Calculated properties

Crystal & Symmetry & System & Functional & Result \\
\hline
InAlO$_{3}$ & R3m & - & DFT (r2SCAN) & lowest ω$_{opt}$(Γ) (< 0 if imaginary) 188.7 cm⁻¹; Tr(κ$_{L}$)/3 at 300 K 30.16 W/m-K; κ$_{L}$ (⊥ c, 300 K) 32.11 W/m-K; c-axis κ$_{lat}$ at 300 K 26.26 W/m-K; mean phonon thermal conductivity κ$_{ph}$ at 300 K, excluding phonon-isotope scattering 30.22 W/m-K \\
ScZrP$_{2}$ & R$\bar{3}$m & - & optB88-vdW & lowest ω$_{opt}$(Γ) (< 0 if imaginary) 168.1 cm⁻¹ \\
GaAl4N5 & Imm2 & - & DFT (r2SCAN) & lowest ω$_{opt}$(Γ) (< 0 if imaginary) 162.3 cm⁻¹; average high-frequency dielectric constant 4.464; mean long-wavelength refractive index 2.113 \\
NOCl & P2$_{1}$/c & P = 6 GPa & r2SCAN+D3(BJ) & lowest ω$_{opt}$(Γ) (< 0 if imaginary) 69.83 cm⁻¹ \\
MoSi$_{5}$C$_{6}$ & P3m1 & - & GFN1-xTB (tight binding) & lowest ω$_{opt}$(Γ) (< 0 if imaginary) 83.41 cm⁻¹ \\
Sc$_{2}$HfNbGe$_{2}$ & P$\bar{4}$m2 & - & DFT (r2SCAN) & lowest ω$_{opt}$(Γ) (< 0 if imaginary) 123.5 cm⁻¹ \\
NiP & Cmcm & at the lattice parameters of MoP & DFT (PBEsol) & lowest ω$_{opt}$(Γ) (< 0 if imaginary) -146.0 cm⁻¹ \\
Ir$_{2}$NiSn & P4/mmm & - & DFT (r2SCAN) & lowest ω$_{opt}$(Γ) (< 0 if imaginary) 92.26 cm⁻¹ \\
Rb$_{3}$AuCl$_{2}$ & Immm & - & SG4 & lowest ω$_{opt}$(Γ) (< 0 if imaginary) 37.64 cm⁻¹ \\
Ba2SrCaSb2 & P-4m2 & - & DFT (r2SCAN) & lowest ω$_{opt}$(Γ) (< 0 if imaginary) 40.86 cm⁻¹ \\
MgCdHg$_{2}$Se$_{4}$ & I$\bar{4}$2m & under uniaxial strain of +1.6% in the [100] direction, other dimensions fixed & PBE0 & lowest ω$_{opt}$(Γ) (< 0 if imaginary) 26.69 cm⁻¹ \\
InGaBi$_{2}$S$_{2}$ & Cm & - & r2SCAN+D3(BJ) & lowest ω$_{opt}$(Γ) (< 0 if imaginary) 44.80 cm⁻¹ \\
TiTe$_{2}$ & P6$_{3}$mc & under biaxial strain of +1.5% in the (0001) plane & rVV10 & lowest ω$_{opt}$(Γ) (< 0 if imaginary) 19.62 cm⁻¹ \\
Sn$_{2}$Si$_{7}$C & R3m & +1.5% (0001) biaxial strain, out-of-plane dimension fixed & DFT (PBEsol) & lowest ω$_{opt}$(Γ) (< 0 if imaginary) 48.84 cm⁻¹ \\
Pb$_{2}$CdSnSe$_{4}$ & R3m & - & AM05 & lowest ω$_{opt}$(Γ) (< 0 if imaginary) 43.87 cm⁻¹ \\
SrAgSCl & P4/nmm & -2.4% strain applied along the [001] axis & r2SCAN+D3(BJ)-ATM & lowest ω$_{opt}$(Γ) (< 0 if imaginary) 38.56 cm⁻¹; average high-frequency dielectric constant 5.144; mean long-wavelength refractive index 2.268 \\